## Na2SrGdF8 (sodium strontium gadolinium fluoride) (No. 119)
DFT (r2SCAN) results
E_form: -3.5 eV/atom